Simulation summary

We ran SOGGA on SrPdPt2O6 (strontium palladium platinum oxide) in Cmmm, orthorhombic and found that its volume of the unit cell (20 atoms) is 242.3 Å³. We ran PBEsol on Ga4AlN5 in I-4 and found that its conventional cell volume is 223.6 Å³, its number of formula units Z is 2 and its volume per atom is 11.18 Å³. When In3Ga5Sb8 in I-4m2 is calculated with PBEsol, the unit cell volume is 986.1 Å³, the number of atoms in the cell is 32 and the volume per atom is 30.81 Å³. When Ti2MoAl5 in P4/mmm is calculated with r2SCAN, the cell volume (8 atoms) is 123.9 Å³. When ordered In0.5Ga0.5Bi in P3m1, trigonal is calculated with PBEsol, the unit cell volume is 139.2 Å³ and the number of atoms in the cell is 4. We ran r2SCAN+D4 on spinel ZnCo2O4 and found that its cell volume V (Z = 8) is 520.2 Å³. We ran r2SCAN on intermetallic Fe3Pd in Fm-3m, cubic and found that its cell volume (Z = 4) is 206.1 Å³. When AuCuSb in F-43m is calculated with LDA, the cell volume V is 238.6 Å³ and the number of formula units Z is 4.